Simulation summary

At the HSE level, CrCuCaS3 (P2_1/m) shows a theoretical least direct gap of 1.45 eV.
At the r2SCAN+rVV10 level, the (10-11) surface of Ta4GeC3 (P63/mmc) shows a surface energy of 2.51 J/m2.
At the r²SCAN level, BiSbO3 (P21212) shows a density of 7.14 g/cm³.
At the r2SCAN+U+rVV10 level, FeCoBrCl4 (C2/m) shows a hole density of states mass of 12 m_e, an effective density of valence states at 300 K of 1e+21 per cm³ and a distance to the next valence band of its spin of 0.22 eV.
At the r2SCAN+rVV10 level, ZnCs3I5 (Pnma) shows a field gradient Vzz (Zn) of 0.93 ×10²¹ V/m², a field gradient's asymmetry (Zn) of 0.42, a quadrupole coupling size (Zn) of 2.76 MHz and a highest NQR line (Zn) of 0.802 MHz.
At the GGA-PBEsol level, Sc2Te (P4/nmm) shows a bulk modulus of 61 GPa.
According to r²SCAN, dilute O substituting for N in Fe2Zr4N (Fd-3m) has a heat of solution at saturation of -0.05 eV and a change of volume of -0.1 Å³ per solute atom.
According to r²SCAN, PdBaF4 (I4/mcm) (absolute temperature 300 K) has a frequency below which heat is carried (50%) of 36 cm-1 and a frequency below which heat is carried (90%) of 109 cm-1.